Computed values

r2SCAN+SOC predicts that electrons in TeS2 (space group C2) (remark: The undoped crystal's own electrons and holes change the coefficient by 10 μV/K or more up to 10¹⁸ per cm³ at 900 K, and the second set's often at heavier doping and lower temperature too. Those values hang on the gap, and on giving electrons and holes the same relaxation time. r2SCAN usually makes a gap too narrow. HSE06 gives these bands a gap of 1.77 eV) has a highest power factor over relaxation time (with a coefficient of at least 100 microvolt per K, 300 K) of 7.0 ×10¹⁰ W/(m K² s).
r2SCAN+rVV10 gives ZnEuBaS3 (space group Cmcm, orthorhombic) a net moment of 0.0 μB/atom.
DFT-r2SCAN gives Mn2SrPN2 (space group P21, monoclinic) a states at the Fermi level of 0.18 per eV per atom.
PET-OMAD-S (machine-learned potential) gives CuMo2Al3 (space group P4/mmm, tetragonal) (+2% biaxial strain parallel to (001)) an energy relative to the unstrained cell of 8.821 meV/atom and a mean in-plane stress, positive in tension of 4.830 GPa.